Simulation summary

compound & space group & method & result \\
\hline
Sc$_2$Ni$_4$Pd$_2$B & P4/mmm & DFT (r2SCAN) & cell volume V 115.7 Å³; number of atoms in the cell 9 \\
ordered Ta$_{0.5}$Nb$_{0.5}$N & Cm & DFT-PBE & cell volume V (24 atoms) 262.6 Å³ \\